DFT results

formula & symmetry & case & theory & result \\
\hline
Cs$_{2}$PtC$_{2}$ & No. 164 & - & r2SCAN meta-GGA & phonon entropy S$_{ph}$(50 K) 50.5 J/(mol K); phonon entropy S$_{ph}$(100 K) 97.0 J/(mol K); phonon entropy S$_{ph}$(200 K) 156.5 J/(mol K); phonon entropy S$_{ph}$(298 K) 196.5 J/(mol K); phonon entropy S$_{ph}$(600 K) 273.0 J/(mol K); phonon entropy S$_{ph}$(1000 K) 333.0 J/(mol K) \\
CuAgHgSiTe$_{4}$ & No. 82 & - & GGA-PBEsol & isotropically averaged linear thermal expansion coefficient (TEC) at 300 K 7.434 ppm/°C; mean Gruneisen parameter ⟨γ⟩ (300 K) 0.853; molar heat capacity at constant pressure and 300 K 191.92 J/(mol K); absolute entropy at 298.15 K 350.56 J/(mol K) \\
V3RhGaTe8 & R3m & - & PBEsol+DMFT & electronic specific heat coefficient 101.65 mJ/(mol K²) \\
Hf$_{4}$RuIr$_{3}$ & No. 139 & - & r2SCAN meta-GGA & convex hull distance ΔE$_{hull}$ 74 meV per atom; cohesive energy per atom 7.57 eV/atom; Fermi-level density of states 0.49 per eV per atom; unrenormalised electronic heat capacity coefficient 9.28 mJ/(mol K²); calculated density 16.64 g/cm3; formation energy with SOC -0.938 eV/atom \\
YFeGa & No. 12 & - & r2SCAN meta-GGA & convex hull distance ΔE$_{hull}$ 243 meV per atom; cohesive energy per atom 4.14 eV/atom; Fermi-level density of states 0.59 per eV per atom; unrenormalised electronic heat capacity coefficient 4.17 mJ/(mol K²); calculated density 6.11 g/cm3 \\
Mg$_{2}$ZnSeS$_{2}$ & No. 36 & - & r2SCAN meta-GGA & molar heat capacity at constant volume at 50 K 33.6 J/(mol K); molar heat capacity at constant volume at 100 K 75.6 J/(mol K); molar heat capacity at constant volume at 200 K 120.0 J/(mol K); molar heat capacity at constant volume at 298 K 134.4 J/(mol K); molar heat capacity at constant volume at 600 K 145.8 J/(mol K); molar heat capacity at constant volume at 1000 K 148.2 J/(mol K) \\
TiPd4Al5 & P4/mmm & - & r2SCAN meta-GGA & molar heat capacity at constant volume at 50 K 60 J/(mol K); molar heat capacity at constant volume at 100 K 137 J/(mol K); molar heat capacity at constant volume at 200 K 207 J/(mol K); molar heat capacity at constant volume at 298 K 229 J/(mol K); molar heat capacity at constant volume at 600 K 244 J/(mol K); molar heat capacity at constant volume at 1000 K 247 J/(mol K) \\
YMg$_{2}$ & No. 62 & - & r2SCAN meta-GGA & convex hull distance ΔE$_{hull}$ 28 meV per atom; cohesive energy per atom 2.59 eV/atom; Fermi-level density of states 0.67 per eV per atom; unrenormalised electronic heat capacity coefficient 4.77 mJ/(mol K²); calculated density 2.95 g/cm3 \\
Ba2Au3InGa4 & P-4m2 & - & r2SCAN meta-GGA & convex hull distance ΔE$_{hull}$ 16 meV per atom; cohesive energy per atom 3.41 eV/atom; Fermi-level density of states 0.47 per eV per atom; unrenormalised electronic heat capacity coefficient 11.1 mJ/(mol K²); calculated density 8.95 g/cm3; formation energy with SOC -0.615 eV/atom \\
BaLaRh$_{2}$N$_{2}$ & No. 115 & - & r2SCAN meta-GGA & convex hull distance ΔE$_{hull}$ 0.0 meV per atom; cohesive energy per atom 5.24 eV/atom; Fermi-level density of states 0.33 per eV per atom; unrenormalised electronic heat capacity coefficient 4.68 mJ/(mol K²); calculated density 7.30 g/cm3 \\
Hf$_{3}$Zr$_{3}$Co$_{4}$ & No. 38 & - & r2SCAN meta-GGA & convex hull distance ΔE$_{hull}$ 168 meV per atom; cohesive energy per atom 5.65 eV/atom; Fermi-level density of states 0.90 per eV per atom; unrenormalised electronic heat capacity coefficient 21.3 mJ/(mol K²); calculated density 9.97 g/cm3; formation energy with SOC -0.149 eV/atom \\
CrTiN$_{2}$ & No. 166 & - & r2SCAN, harmonic & upper edge divided by lower edge of the lowest-frequency gap in the r2SCAN phonon spectrum (set to 1 without a gap) 1.2; r2SCAN-calculated energy of zero-point motion 73.5 meV per atom; r2SCAN phonon entropy S$_{ph}$(298 K) 60.4 J/(mol K); harmonic ρc_v(298 K) from r2SCAN 3.31 MJ/(m³·K) \\
MnTa$_{2}$S$_{6}$ & No. 12 & two-dimensional structure, 1L & PBEsol+DMFT & electronic specific heat coefficient 20.736 mJ/(mol K²) \\
BaSr2Au6 & P6/mmm & - & r2SCAN meta-GGA & convex hull distance ΔE$_{hull}$ 10 meV per atom; cohesive energy per atom 3.70 eV/atom; Fermi-level density of states 0.30 per eV per atom; unrenormalised electronic heat capacity coefficient 6.30 mJ/(mol K²); calculated density 10.39 g/cm3; formation energy with SOC -0.777 eV/atom \\
LaSc2Mg & Immm & - & r2SCAN meta-GGA & convex hull distance ΔE$_{hull}$ 97 meV per atom; cohesive energy per atom 3.39 eV/atom; Fermi-level density of states 0.88 per eV per atom; unrenormalised electronic heat capacity coefficient 8.32 mJ/(mol K²); calculated density 3.81 g/cm3 \\
Zn$_{3}$BeTe$_{4}$ & No. 215 & - & r2SCAN+rVV10, harmonic & highest phonon frequency calculated with r2SCAN 431 1/cm; r2SCAN phonon entropy S$_{ph}$(298 K) 296.0 J/(mol K); r2SCAN imaginary soft-mode frequency (most negative value, 0 if none) 0 1/cm; RMS displacement of Te along one axis at 0 K (r2SCAN) 0.0384 Å; mean vibration frequency of tellurium atoms with the r²SCAN meta-GGA 118 1/cm; tellurium mean force constant ⟨F⟩ calculated with r2SCAN 131 N/m \\
Pa2NHSe2 & Ibam & - & r2SCAN meta-GGA & convex hull distance ΔE$_{hull}$ 14 meV per atom; cohesive energy per atom 5.74 eV/atom; Fermi-level density of states 0.29 per eV per atom; unrenormalised electronic heat capacity coefficient 4.08 mJ/(mol K²); calculated density 9.77 g/cm3; formation energy with SOC -1.592 eV/atom \\
BaLaMnO4 & I4mm & - & r2SCAN+U & convex hull distance ΔE$_{hull}$ 36 meV per atom; Fermi-level density of states 0.16 per eV per atom; unrenormalised electronic heat capacity coefficient 2.59 mJ/(mol K²); calculated density 6.49 g/cm3 \\
In$_{6}$SnBi & No. 123 & - & r2SCAN meta-GGA & cohesive energy per atom 2.44 eV/atom; Fermi-level density of states 0.47 per eV per atom; unrenormalised electronic heat capacity coefficient 8.80 mJ/(mol K²); calculated density 7.67 g/cm3; formation energy with SOC 0.056 eV/atom \\
Y$_{2}$GaSn$_{5}$ & No. 123 & element: Y & a learned potential, harmonic, at constant volume, without any electrons' part, on a structure that the potential relaxed and DFT didn't & harmonic heat capacity at 298 K by a learned potential 195.2 J/(mol K) \\
Y5AlSi5 & Cmcm & - & r2SCAN meta-GGA & convex hull distance ΔE$_{hull}$ 5 meV per atom; cohesive energy per atom 5.16 eV/atom; Fermi-level density of states 0.48 per eV per atom; unrenormalised electronic heat capacity coefficient 12.3 mJ/(mol K²); calculated density 4.37 g/cm3 \\
Ba2MgPtO6 & Fm-3m & - & r2SCAN meta-GGA & convex hull distance ΔE$_{hull}$ 0.0 meV per atom; cohesive energy per atom 4.95 eV/atom; Fermi-level density of states 0.29 per eV per atom; unrenormalised electronic heat capacity coefficient 6.7 mJ/(mol K²); calculated density 7.40 g/cm3; formation energy with SOC -2.119 eV/atom \\
Sc$_{6}$In$_{2}$O & No. 225 & - & PET-OMAD-S (machine-learned potential) & lowest optical-branch frequency at the BZ center (negative for an imaginary mode) 107.3 1/cm; isotropically averaged linear thermal expansion coefficient (TEC) at 300 K 11.85 ppm/°C; mean Gruneisen parameter ⟨γ⟩ (300 K) 1.401; molar heat capacity at constant pressure and 300 K 210.06 J/(mol K); absolute entropy at 298.15 K 272.43 J/(mol K) \\
Fe$_{3}$Sn$_{4}$ & No. 12 & - & PBEsol+DMFT & electronic specific heat coefficient 131.25 mJ/(mol K²) \\
Ti2ZnGa & Fm-3m & - & r2SCAN meta-GGA & convex hull distance ΔE$_{hull}$ 90 meV per atom; cohesive energy per atom 3.76 eV/atom; Fermi-level density of states 0.60 per eV per atom; unrenormalised electronic heat capacity coefficient 5.64 mJ/(mol K²); calculated density 6.22 g/cm3 \\
ScNiPdZn & No. 216 & - & r2SCAN meta-GGA & convex hull distance ΔE$_{hull}$ 61 meV per atom; cohesive energy per atom 4.13 eV/atom; Fermi-level density of states 0.63 per eV per atom; unrenormalised electronic heat capacity coefficient 5.92 mJ/(mol K²); calculated density 7.81 g/cm3 \\
Th$_{2}$Cu$_{4}$GaSi$_{3}$ & No. 115 & - & r2SCAN meta-GGA & convex hull distance ΔE$_{hull}$ 0.0 meV per atom; cohesive energy per atom 5.00 eV/atom; Fermi-level density of states 0.26 per eV per atom; unrenormalised electronic heat capacity coefficient 6.1 mJ/(mol K²); calculated density 8.64 g/cm3; formation energy with SOC -0.573 eV/atom \\
Ca$_{2}$Al$_{3}$Ge & No. 25 & - & r2SCAN meta-GGA & convex hull distance ΔE$_{hull}$ 73 meV per atom; cohesive energy per atom 3.53 eV/atom; Fermi-level density of states 0.38 per eV per atom; unrenormalised electronic heat capacity coefficient 5.40 mJ/(mol K²); calculated density 2.69 g/cm3 \\
Hf$_{2}$S (dihafnium sulfide) & No. 164 & - & r2SCAN meta-GGA & lowest optical-branch frequency at the BZ center (negative for an imaginary mode) 105.9 1/cm; isotropically averaged linear thermal expansion coefficient (TEC) at 300 K 6.834 ppm/°C; linear thermal expansivity normal to the c-axis at 300 K 4.550 ppm/°C; linear thermal expansivity along c at 300 K 11.40 ppm/°C; mean Gruneisen parameter ⟨γ⟩ (300 K) 1.451; molar heat capacity at constant pressure and 300 K 70.35 J/(mol K) \\
Pd$_{2}$Pt$_{9}$Sb & No. 123 & - & r2SCAN meta-GGA & convex hull distance ΔE$_{hull}$ 52 meV per atom; cohesive energy per atom 5.23 eV/atom; Fermi-level density of states 1.27 per eV per atom; unrenormalised electronic heat capacity coefficient 35.9 mJ/(mol K²); calculated density 18.53 g/cm3; formation energy with SOC -0.063 eV/atom \\
ZrPdCuIn & F-43m & - & r2SCAN meta-GGA & convex hull distance ΔE$_{hull}$ 0.0 meV per atom; cohesive energy per atom 4.55 eV/atom; Fermi-level density of states 0.37 per eV per atom; unrenormalised electronic heat capacity coefficient 3.48 mJ/(mol K²); calculated density 9.12 g/cm3 \\
Pt$_{5}$Zn$_{6}$ & No. 71 & - & r2SCAN meta-GGA & convex hull distance ΔE$_{hull}$ 28 meV per atom; cohesive energy per atom 3.96 eV/atom; Fermi-level density of states 0.22 per eV per atom; unrenormalised electronic heat capacity coefficient 5.6 mJ/(mol K²); calculated density 13.87 g/cm3; formation energy with SOC -0.541 eV/atom \\